{"compound": "Al₄Ag₄S₅O₃", "space_group": "P1", "method": "r2SCAN", "volume of the unit cell [Å³]": 288.7, "number of atoms in the cell": 16}
{"compound": "BaZrGe3O9", "space_group": "P-6c2", "method": "r2SCAN", "conventional cell volume (28 atoms) [Å³]": 438.5}
{"compound": "rock-salt scandium mononitride", "method": "LDA", "unit-cell volume (Z = 4) [Å³]": 87.12, "volume per atom [Å³]": 10.89}
{"compound": "Al₁₆Pt₇Hf₆", "space_group": "Fm3̄m", "method": "r2SCAN", "cell volume V (116 atoms) [Å³]": 1863}